RhW/a-Al$_{2}$O$_{3}$ interface | r2SCAN with HSE06 band edges (remark: a learned potential made the glass; doubtful) | hole barrier: 3.909 eV
Y$_{3}$Ag/a-Al$_{2}$O$_{3}$ interface | r2SCAN with HSE06 band edges (remark: a learned potential made the glass; doubtful) | hole barrier: 4.86 eV
crystalline HfVN$_{2}$/a-Al$_{2}$O$_{3}$ interface | r2SCAN with HSE06 band edges (remark: a learned potential made the glass; doubtful) | hole barrier: 5.101 eV
Pm-3m LaPd3(110) on I4/mmm Bi2O2Se(103) | r2SCAN+rVV10 with HSE06 band edges (remark: this method failed a lab check: a barrier's change between two metals on one substrate) | hole barrier: 1.53 eV
amorphous Lu0.7Si0.3O1.65 on GaN | r2SCAN with hybrid band edges (remark: a learned potential made the glass) | hole barrier: 1.089 eV
amorphous Al2O3 on GaAs(001) | r2SCAN with dielectric-dependent hybrid r2SCAN band edges (remark: a learned potential made the glass; this method failed its lab check) | hole barrier: 3.76 eV | photoemission threshold: 3.60 eV; vs measured: the interface of GaAs with Al2O3: valence band offset = 3.67 eV (GaAs's edge is the higher, film, HR-XPS core-level)
crystalline CrMo/a-Al$_{2}$O$_{3}$ interface, interfacial oxygen 2 nm⁻² | r2SCAN with HSE06 band edges (remark: a learned potential made the glass; doubtful) | hole barrier: 4.179 eV
Ta3Co on amorphous ZrO2 | r2SCAN with HSE06 band edges (remark: a learned potential made the glass; doubtful) | hole barrier: 3.899 eV
CrTi on amorphous HfO2 | r2SCAN with HSE06 band edges (remark: a learned potential made the glass; doubtful) | hole barrier: 4.251 eV
PrHg(100)/BiCuS$_{2}$(001) Schottky contact | r2SCAN+rVV10 with HSE06 band edges (remark: this method failed a lab check: a barrier's change between two metals on one substrate; 4f levels left out) | hole barrier: 1.09 eV
crystalline Ru$_{3}$Ni/a-HfO$_{2}$ interface, interfacial oxygen 7 nm⁻² | r2SCAN with HSE06 band edges (remark: a learned potential made the glass; doubtful) | hole barrier: 2.516 eV
GaN covered by a-Zr$_{0.8}$Si$_{0.2}$O$_{1.71}$N$_{0.19}$ | r2SCAN with hybrid band edges (remark: a learned potential made the glass) | hole barrier: 0.541 eV